compound & space group & case & theory & result \\
\hline
Ca2NbO6Rh & P2_1/c, monoclinic & at 300 K & r2SCAN & cubic forces at classical thermal displacements percent of harmonic 15; four phonon percent of heat carrying phonons scattering 7; tunnelling percent of conductivity 8 \\
Cu2MgSSiTe3 & Cm, monoclinic & at 600 K & r²SCAN+rVV10 & cubic forces at classical thermal displacements percent of harmonic 29; four phonon percent of heat carrying phonons scattering 22; tunnelling percent of conductivity 5 \\
Mg2MnAsO6 & P1 & at 300 K & r²SCAN+U & cubic forces at classical thermal displacements percent of harmonic 13; four phonon percent of heat carrying phonons scattering 3; tunnelling percent of conductivity 3 \\
orthorhombic CoNdO3 & Pnma, orthorhombic & at 300 K & r²SCAN+U & cubic forces at classical thermal displacements percent of harmonic 15; four phonon percent of heat carrying phonons scattering 7; tunnelling percent of conductivity 6 \\
CsTmCoS3 & Cmcm & at 600 K & r²SCAN+rVV10 & cubic forces at classical thermal displacements percent of harmonic 28; four phonon percent of heat carrying phonons scattering 21; tunnelling percent of conductivity 9 \\
Al4CuInSe8 & C2, monoclinic & at 300 K & r2SCAN & cubic forces at classical thermal displacements percent of harmonic 18; four phonon percent of heat carrying phonons scattering 10; tunnelling percent of conductivity 2 \\
In2GeS & I-42d & at 300 K & r²SCAN+rVV10 & cubic forces at classical thermal displacements percent of harmonic 20; four phonon percent of heat carrying phonons scattering 23; tunnelling percent of conductivity 1 \\
NaLa2OsO6 & P21/c & at 600 K & r2SCAN & cubic forces at classical thermal displacements percent of harmonic 23; four phonon percent of heat carrying phonons scattering 11; tunnelling percent of conductivity 25 \\
Nb3Te & Pm-3n & at 300 K & r2SCAN & cubic forces at classical thermal displacements percent of harmonic 12; four phonon percent of heat carrying phonons scattering 12; tunnelling percent of conductivity 2 \\
Ca5S6Sn & C2/m, monoclinic & at 600 K & r2SCAN & cubic forces at classical thermal displacements percent of harmonic 26; four phonon percent of heat carrying phonons scattering 23 \\
Y6IrO12 & R-3 & at 600 K & r2SCAN & cubic forces at classical thermal displacements percent of harmonic 20; four phonon percent of heat carrying phonons scattering 12; tunnelling percent of conductivity 23 \\
Hf7O16Ti & P1, triclinic & at 600 K & r2SCAN & cubic forces at classical thermal displacements percent of harmonic 17; four phonon percent of heat carrying phonons scattering 14; tunnelling percent of conductivity 36 \\
K3S3Sb & P2_13, cubic & at 300 K & r²SCAN+rVV10 & cubic forces at classical thermal displacements percent of harmonic 24; four phonon percent of heat carrying phonons scattering 11; tunnelling percent of conductivity 30 \\
GeO4Th & I4_1/amd, tetragonal & at 300 K & r2SCAN & cubic forces at classical thermal displacements percent of harmonic 14; four phonon percent of heat carrying phonons scattering 4; tunnelling percent of conductivity 3 \\
B4GeO7 & Pmn2_1, orthorhombic & at 600 K & r2SCAN & cubic forces at classical thermal displacements percent of harmonic 14; four phonon percent of heat carrying phonons scattering 7; tunnelling percent of conductivity 14 \\
BaKO4P & Pnma, orthorhombic & at 300 K & r2SCAN & cubic forces at classical thermal displacements percent of harmonic 14 \\
Ba2O6RuSc & Fm-3m, cubic & at 300 K & r2SCAN & cubic forces at classical thermal displacements percent of harmonic 16; four phonon percent of heat carrying phonons scattering 5; tunnelling percent of conductivity 3 \\
Nd3Au3Bi4 & I-43d & at 600 K & r²SCAN+rVV10 & cubic forces at classical thermal displacements percent of harmonic 28; four phonon percent of heat carrying phonons scattering 8; tunnelling percent of conductivity 19 \\
As4Ba4Si & P-43n, cubic & at 300 K & r²SCAN+rVV10 & cubic forces at classical thermal displacements percent of harmonic 21; four phonon percent of heat carrying phonons scattering 3; tunnelling percent of conductivity 21 \\
Mn9O16Zn3 & P-4m2, tetragonal & at 300 K & r²SCAN+U & cubic forces at classical thermal displacements percent of harmonic 16; four phonon percent of heat carrying phonons scattering 6; tunnelling percent of conductivity 4 \\
B6BrCs3H12Se4 & P6_3mc, hexagonal & at 300 K & r2SCAN & cubic forces at classical thermal displacements percent of harmonic 17 \\
Ag2CuF6 & P21/c & at 300 K & r2SCAN & cubic forces at classical thermal displacements percent of harmonic 25; four phonon percent of heat carrying phonons scattering 15; tunnelling percent of conductivity 31 \\
CaK2Se4Th & P2/m, monoclinic & at 600 K & r²SCAN+rVV10 & cubic forces at classical thermal displacements percent of harmonic 29; four phonon percent of heat carrying phonons scattering 15; tunnelling percent of conductivity 12 \\
orthorhombic Dy2O5Ti & - & at 600 K & r2SCAN & cubic forces at classical thermal displacements percent of harmonic 20; four phonon percent of heat carrying phonons scattering 6; tunnelling percent of conductivity 19 \\